DFT results

Formula & Space group & Method & Result \\
\hline
silver palladium hydride AgPdH3 & P6_3/mmc, no. 194 & HSE06 hybrid DFT & lowest optical phonon at the zone centre (negative if imaginary) -452.1 cm⁻¹ \\
Ta2NbIr3 intermetallic & Imma, no. 74 & r2SCAN meta-GGA & reflectance (450 nm) 56 %; reflectance (550 nm) 51 %; reflectance (633 nm) 52 %; reflectance (650 nm) 53 % \\